At the an optimally tuned hybrid (PBE-based, with a spin-orbit correction) level, Rb2(IO3)(NO3) in Cm shows a computed Eg^dir − Eg (optimally tuned hybrid) of 0.00 eV.

At the an optimally tuned hybrid (PBE-based, with a spin-orbit correction) level, LiYO2 in Pnma shows a computed Eg^dir − Eg (optimally tuned hybrid) of 0.02 eV.

At the an optimally tuned hybrid (PBE-based) level, B1 CaO shows a computed Eg^dir − Eg (optimally tuned hybrid) of 0.44 eV, a tuned SR EXX fraction of 28.0 % and a WF spread Ω for the orbital used to tune the hybrid of 1.15 Å².

At the an optimally tuned hybrid (PBE-based, with a spin-orbit correction) level, BiSI in Pmmn shows a computed Eg^dir − Eg (optimally tuned hybrid) of 0.04 eV.

According to an optimally tuned hybrid (PBE-based, with a spin-orbit correction), Zn2NF in Pna21 has a computed Eg^dir − Eg (optimally tuned hybrid) of 0.09 eV.

At the an optimally tuned hybrid (PBE-based, with a spin-orbit correction) level, TlBaOBr in C2/m shows a computed Eg^dir − Eg (optimally tuned hybrid) of 0.13 eV.

At the an optimally tuned hybrid (PBE-based, with a spin-orbit correction) level, TlZrF5 in P21/c shows a computed Eg^dir − Eg (optimally tuned hybrid) of 0.05 eV.

According to an optimally tuned hybrid (PBE-based, with a spin-orbit correction), BiBeHBO4(OH) in P1 has a computed Eg^dir − Eg (optimally tuned hybrid) of 0.09 eV.

According to an optimally tuned hybrid (PBE-based), LiScSi2O6 in C2/c has a computed Eg^dir − Eg (optimally tuned hybrid) of 0.13 eV, a tuned SR EXX fraction of 35.4 % and a WF spread Ω for the orbital used to tune the hybrid of 0.90 Å².

According to an optimally tuned hybrid (PBE-based, with a spin-orbit correction), Rb2K4O3 in C2/m has a computed Eg^dir − Eg (optimally tuned hybrid) of 0.15 eV.